Compound; Space group; Theory; Remark; Result
tetragonal Ge7Ni16Ta4V2; I4/mmm; DFT (r2SCAN); -; total spin moment 0.00 μB/formula unit
orthorhombic Fe3Ni2Pt; Cmmm; hybrid DFT (HSE06); another spin order may be lower; net moment 11.22 μB/formula unit
hexagonal Al3B20Ti7; P6/mmm; DFT (r2SCAN); -; total magnetic moment 0.00 μB/formula unit
elpasolite F6K2NaSc; -; hybrid DFT (HSE06); -; net magnetic moment 0.00 μB per formula unit
tetragonal Au9CrSc2; P4/mmm; LAK; another spin order may be lower; net magnetic moment 4.71 μB per formula unit
HoRh2Si2; I4/mmm; DFT (r2SCAN); 4f moments left out; net magnetic moment 0.00 μB per formula unit
Sn3GeW4O16; R3; r2SCANh; -; magnetic moment per formula unit 0.00 μB
tetragonal Ge2LuMnRu; I-4m2; MS-PBEl; another spin order may be lower; total magnetic moment 2.78 μB per formula unit
triclinic C2MnO6Sr; P-1; r2SCAN+U; -; magnetic moment 0.00 μB per formula unit
Sr2EuAu8Sn3; Pnnm; PBE+U; another spin order may be lower; magnetic moment per formula unit 7.06 μB
cubic DyLi3Pd8Sn4; Pm-3m; DFT (r2SCAN); 4f moments left out; total spin moment per formula unit 0.00 μB
trigonal Ga2Y3Zn; P-3m1; DFT (r2SCAN); -; net moment 0.00 μB/formula unit
rhombohedral In2LiO6Sb; R3; DFT (r2SCAN); -; net magnetic moment 0.00 μB/formula unit
FeCo3Ru4Ni6; Pm; r2SCAN+rVV10; another spin order may be lower; net moment per formula unit 13.25 μB
K2CaC4; P42/nnm; DFT (r2SCAN); -; net magnetic moment per f.u. 0.00 Bohr magnetons
tetragonal CuFe3Pt4; P4/mmm; HSE03; -; net moment 11.31 μB/formula unit
tetragonal CrPt6Y; P4/mmm; N12; other calculations of this phase find no net moment; magnetic moment 2.44 μB per formula unit
tetragonal BiF4K; I4_1/amd; DFT-PBE; -; net magnetic moment 0.00 μB per formula unit
rhombohedral La2O8Si2Sr; R-3m; r2SCAN+rVV10; -; total magnetic moment per formula unit 0.00 μB
weberite-type Cd2O7Sb2; -; DFT (r2SCAN); -; net magnetic moment 0.00 μB/formula unit
Fe6Co2PdPtNi6; Fmm2; DFT-PBEsol; another spin order may be lower; net magnetic moment per f.u. 23.79 Bohr magnetons
orthorhombic B2CoMn; Pmn2_1; MS2; other calculations of this phase find no net moment; magnetic moment 1.99 μB/formula unit
VS3; P21/m; r2SCAN+rVV10; -; total spin moment 0.00 μB per formula unit
quartz-type AsGaO4; -; DFT (r2SCAN); -; total spin moment 0.00 μB per formula unit
HoFeO3; Pnma; r2SCAN+rVV10; "in its own antiferromagnetic order; 4f moments left out"; total spin moment per formula unit 0.00 μB
trigonal AlCaCl7Ge; P3; r2SCAN+rVV10; -; magnetic moment 0.00 μB per formula unit
cubic Cr2NiO4; -; B3LYP; in its own antiferromagnetic order; magnetic moment per formula unit 0.00 μB
tetragonal BaCu2O8V2; I-42d; DFT (r2SCAN); -; magnetic moment 0.00 μB per formula unit
tetragonal CaLa2Te4; I-42d; r2SCAN+rVV10; -; total magnetic moment per formula unit 0.00 μB
CaRhCoP2; I-4m2; N12; other calculations of this phase find no net moment; net magnetic moment 0.57 μB per formula unit
Fe5PtPdNi; Immm; DFT (r2SCAN); another spin order may be lower; magnetic moment per formula unit 15.91 μB
wurtzite MgSe; P63mc; hybrid DFT (HSE06); -; total spin moment per formula unit 0.00 μB